At the r²SCAN+D3(BJ)-ATM level, Cs2CaS2 (Ibam) shows an average volume per atom of 37.4 Å³ per atom.
According to r²SCAN+U, sodium ferrate(V) (P2/c) has a m$_e$*[001] of 4.7 m_0, an electron effective mass along the b axis of 6.5 m_0 and an effective mass of electrons normal to the (100) plane of 27 m_0.
According to DFT (r2SCAN), Pt2ZnIn (P4/mmm) has a plasma energy ħω_p of 6.49 eV, an RMS Fermi velocity of 9.26 ×10⁵ m/s, a ρλ of 12.3 ×10⁻¹⁶ Ω m², a smallest intraband plasma frequency of 5.84 eV, a largest principal plasma frequency of 7.62 eV and a ρλ product along the best axis of 10.2 ×10⁻¹⁶ Ω m².
At the DFT (r2SCAN) level, Er$_3$CuAl$_3$Si$_2$ (P-62m) shows an average volume per atom of 18.5 Å³ per atom.
At the DFT (r2SCAN) level, NbW3C3N (Pmm2) shows a net magnetic moment μ of 0.00 μB/atom.
At the r²SCAN+D3(BJ)-ATM level, the (101) surface of L10 VIr (P4/mmm) (17.4 Å film) (remark: doubtful: it includes the strain energy of another functional's geometry) shows a surface energy of 2.50 J/m2.
At the HSE06+BSE level, Sr$_3$SeO$_6$ (R-3) (lattice fixed to that of Ba$_3$SeO$_6$) shows a binding energy of the first direct exciton of 1.506 eV.
According to DFT (r2SCAN), HfNbN$_2$ (Pbcm) has a density of states at the Fermi level of 0.29 per eV per atom.
According to DFT (r2SCAN), Y$_2$FeC$_4$ (Ibam) has a density of states at the Fermi level of 0.025 per eV per atom.
At the r²SCAN+U level, tavorite lithium manganese hydroxyphosphate shows a Néel temperature of 51 K, a mean-field critical temperature of 80 K, a Weiss temperature θ$_W$ of 56 K, a magnon band width of 19 meV, a highest magnon speed of 1.9 km s⁻¹ and a slowest magnon speed of 0.92 km s⁻¹.
At the DFT (r2SCAN) level, Ta$_2$Ni$_4$Zn$_3$ (P-3m1) shows a Ta-5d N(E$_F$) per eV per Ta atom of 1.06, a Ni-3d N(E$_F$) per eV per Ni atom of 0.64 and a Zn-3d N(E$_F$) per eV per Zn atom of 0.012.
According to r²SCAN+D3(BJ), WMo$_2$S$_5$Te (P3m1) ((0001) biaxial strain, ε$_∥$ = +1%, ε$_⊥$ = 0) has a lowest zone-centre optic mode frequency (negative when imaginary) of 21.85 1/cm.
At the HSE06 + spin-orbit coupling level, free holes in CdSiAsP (Cc) shows a thermoelectric power at 300 K and a carrier density of 1e+18 cm⁻³ of 373 μV K⁻¹, a thermoelectric power at 300 K and a carrier density of 1e+19 cm⁻³ of 198 μV K⁻¹, a thermoelectric power at 300 K and a carrier density of 1e+20 cm⁻³ of 101 μV K⁻¹ and a thermoelectric power at 300 K and a carrier density of 1e+21 cm⁻³ of 73 μV K⁻¹.
At the DFT (r2SCAN) level, Li6PuZr2N6 (P-31m) shows a shear modulus of 92 GPa and a Young's modulus of 224 GPa.
At the optB86b-vdW level, TiGeTe$_4$ (P2$_1$2$_1$2) (remark: doubtful: it includes the strain energy of another functional's geometry) shows a formation energy per atom of -0.28 eV atom⁻¹.
At the r²SCAN+rVV10 level, the interface between lead(001) and diamond-structured carbon(111) (remark: this method failed its lab check) shows a work of separation W$_{sep}$ of 0.44 J/m2, a work of adhesion (lesser of the work of separation and twice the metal surface energy) of 0.44 J/m2 and an equilibrium wetting angle θ$_{eq}$ of 94 °. Measurements on Pb on C (graphite) find a work of adhesion of 0.075 J/m² (liquid metal, contact angle).
At the r²SCAN+rVV10 level, CuInHfTe3 (Cmcm) shows a formation energy per atom of -0.57 eV atom⁻¹.
At the DFT (r2SCAN) level, CaLaPd$_2$Ga$_2$ (P-3m1) shows an incompressibility of 65 GPa.
At the an optimally tuned hybrid (PBE-based) level, calcite-type indium borate shows a tuned short-range exact-exchange admixture of 29.5 % and a spread of the WF selected for tuning of 0.97 Å².
At the DFT (r2SCAN) level, the (110) surface of Ca5MgZn2 (I4/mcm) (ending in 2 Ca over Ca2Mg2) shows a WF of 3.06 eV.
At the hybrid DFT (HSE06) level, ZnBeSe2 (Cm) shows a calculated E$_{gap}$ of 3.50 eV.
At the r²SCAN+rVV10 level, cubic TiPtSn(100) on tetragonal Cu$_2$ZnGeTe$_4$(001) shows a work of separation W$_{sep}$ of 1.94 J/m2, a shortest interatomic distance across the interface of 2.55 angstrom and an interfacial dipole shift of -0.375 eV.
According to hybrid DFT (HSE06), Pt$_4$Ni$_3$Sn (I4/mmm) (FM state) has a calculated E$_{gap}$ of 0.00 eV.
According to r²SCAN+U, MnAlW$_2$O$_8$ (Pc) has a size of the spin moment per manganese atom with spin-orbit interaction included of 4.05 Bohr magnetons.